{"formula": "C2H12FeN10O6", "sg": "P-1, No. 2", "xc": "r2SCAN+rVV10", "shear modulus [GPa]": 12.3, "Young's modulus [GPa]": 32.1, "Poisson ratio": 0.31, "density [g/cm³]": 1.96, "hydrostatic bulk modulus [GPa]": 17.4, "universal anisotropy index": 7.8}
{"formula": "Mn2P", "sg": "P4/nmm", "xc": "r2SCAN", "shear modulus [GPa]": 82, "Young's modulus [GPa]": 201}
{"formula": "Y8GeTe3S3", "sg": "R-3m, No. 166", "xc": "r2SCAN+rVV10", "shear modulus [GPa]": 43.0, "Young's modulus [GPa]": 107, "Poisson ratio": 0.25, "density [g/cm³]": 5.35, "hydrostatic bulk modulus [GPa]": 71.2, "universal anisotropy index": 0.76}
{"formula": "Ti2Ni2Pt", "sg": "P4/mbm, No. 127", "xc": "r2SCAN", "shear modulus [GPa]": 88.1, "Young's modulus [GPa]": 231, "Poisson ratio": 0.31, "density [g/cm³]": 10.1, "hydrostatic bulk modulus [GPa]": 202, "universal anisotropy index": 0.07}
{"formula": "Pt3Au2", "sg": "R-3m", "xc": "r2SCAN", "shear modulus [GPa]": 43.0, "Young's modulus [GPa]": 121, "Poisson ratio": 0.41, "density [g/cm³]": 20.2, "hydrostatic bulk modulus [GPa]": 220, "universal anisotropy index": 1.6}
{"formula": "MoPt2-type WPt2", "xc": "r2SCAN", "shear modulus [GPa]": 148, "Young's modulus [GPa]": 384, "Poisson ratio": 0.30, "density [g/cm³]": 20.9, "hydrostatic bulk modulus [GPa]": 316, "universal anisotropy index": 0.52}
{"formula": "Ta14NbRh", "sg": "Cmmm, No. 65", "xc": "r2SCAN", "shear modulus [GPa]": 64.4, "Young's modulus [GPa]": 175, "Poisson ratio": 0.36, "density [g/cm³]": 16, "hydrostatic bulk modulus [GPa]": 207, "universal anisotropy index": 0.02}
{"formula": "LaYScZn", "sg": "P4mm, No. 99", "xc": "r2SCAN", "shear modulus [GPa]": 34.2, "Young's modulus [GPa]": 82.1, "Poisson ratio": 0.20, "density [g/cm³]": 5.27, "hydrostatic bulk modulus [GPa]": 45.8, "universal anisotropy index": 0.28}
{"formula": "La3Co2ScO9", "sg": "P-3m1", "xc": "r2SCAN+U", "shear modulus [GPa]": 119, "Young's modulus [GPa]": 297, "Poisson ratio": 0.25, "density [g/cm³]": 6.92, "hydrostatic bulk modulus [GPa]": 194, "universal anisotropy index": 0.24}
{"formula": "Ti2Si", "sg": "I4/mcm", "xc": "r2SCAN", "shear modulus [GPa]": 109, "Young's modulus [GPa]": 264}
{"formula": "InGaAlSb3", "sg": "Imm2, No. 44", "xc": "r2SCAN+rVV10", "shear modulus [GPa]": 28.9, "Young's modulus [GPa]": 73.2, "Poisson ratio": 0.27, "density [g/cm³]": 5.21, "hydrostatic bulk modulus [GPa]": 52.7, "universal anisotropy index": 0.47}
{"formula": "Fe11Ge5", "sg": "P4/mmm, No. 123", "xc": "r2SCAN", "shear modulus [GPa]": 40.5, "Young's modulus [GPa]": 111, "Poisson ratio": 0.38, "density [g/cm³]": 8.06, "hydrostatic bulk modulus [GPa]": 152, "universal anisotropy index": 7.1}